Calculated properties

Lu3Ru9Ge2B4 (space group P6/mmm) by r²SCAN → net magnetic moment per f.u. 0.00 μB
Cr2WCo5 (space group Cmmm) by SOGGA → net magnetic moment per f.u. 0.29 μB
MgSnF4 (space group C2) by r²SCAN+rVV10 → net magnetic moment per f.u. 0.00 μB
Ca2YF7 (space group C2/c) by r²SCAN → net magnetic moment per f.u. 0.00 μB
V4MnNiIrSn (space group Pmmm) by r²SCAN → net magnetic moment per f.u. 2.71 μB
NaMn(OH)4 (space group P-1) by r²SCAN+U+rVV10 (remark: the magnetic order is undecided) → net magnetic moment per f.u. 4.0 μB
CaCoNiSb2 (space group I-4m2) by GGA-PBEsol (remark: another spin order may be lower) → net magnetic moment per f.u. 0.67 μB
YMgCo2Ge2 (space group P-3m1) by r²SCAN → net magnetic moment per f.u. 1.72 μB
cubic Laves phase UAl2 by BEEF-vdW (remark: other calculations of this phase find no net moment) → net magnetic moment per f.u. 2.91 μB
MgVCl6 (space group R-3) by GGA-PBEsol (remark: another spin order may be lower) → net magnetic moment per f.u. 1.00 μB
La3BeAlO7 (space group P63) by r²SCAN → net magnetic moment per f.u. 0.00 μB
ScNiF5 (space group Cmcm) by PBE+U → net magnetic moment per f.u. 0.00 μB
MoTcN10Cl4 (space group Cm) by r²SCAN+rVV10 → net magnetic moment per f.u. 0.20 μB
HfI2Br (space group Amm2) by PBE0 → net magnetic moment per f.u. 0.00 μB
Zn2Ga2O5 (space group R3m) by r²SCAN → net magnetic moment per f.u. 0.00 μB
BiScF6 (space group Fm-3m) by GGA-PBE → net magnetic moment per f.u. 0.00 μB